Simulation summary

We ran HSEsol on the (001) surface of LuAlO3 (space group Pnma) (5.1 Å film) and found that its conduction band minimum below the vacuum level is 1.90 eV.
We ran r²SCAN on BaMnO<sub>2</sub> (space group Pna2<sub>1</sub>, #33) and found that its max. AM spin splitting is 0.08 eV, its average altermagnetic spin splitting is 0.010 eV and its energy of the lowest non-altermagnetic order relative to the lowest altermagnetic order is 27.2 meV per magnetic atom.
When ScTi2S4 (space group C2/m) is calculated with r²SCAN, the ρλ figure of merit along the worst transport axis is 59.6 ×10⁻¹⁶ Ω m².
We ran r²SCAN on BaMoAsO6 (space group P312) and found that its softest optical mode frequency at q = 0 (negative if unstable) is 89.35 cm^-1.